DFT results

GeNi3Si2Ti3 (space group P-62m)
functional: PBEsol
remark: without LO-TO splitting
highest zone-center phonon frequency: 425 cm-1

thortveitite-type Lu2O7Si2, at 300 K
functional: r²SCAN
frequency below which heat is carried (50%): 59 cm-1
frequency below which heat is carried (90%): 167 cm-1

Ag2GeMgSe2Te2 (space group C2)
functional: evGW0@r2SCAN
calculated band gap: 1.03 eV

NiO6PoSr2 (space group C2/m)
functional: HSE06
remark: doubtful: the cell isn't fully relaxed
calculated widest gap near the Fermi level: 0.375 eV
calculated gap between filled and empty levels: 0.375 eV

HfO6V2 (space group Pbcn)
functional: r2SCAN+U
net magnetic moment: 0.22 μB/atom

HfSe3 (space group P21/m), +1.5% uniaxial strain along [010], other dimensions held
functional: r2SCAN+D3(BJ)
mean distance to the nearest neighbour: 2.535 Å
shortest distance from Hf to its first shell of neighbours: 2.717 Å
longest distance from Hf to its first shell of neighbours: 2.875 Å

Ag2AlF6Na (space group Fm-3m)
functional: HSE06+BSE
binding energy of the lowest direct exciton: 2.176 eV

ordered Hg0.5Cd0.5S (space group Pmn21)
functional: HSE06+SOC
undoped conductivity over relaxation time (900 K): 0.0026 ×10¹⁸ per Ω m s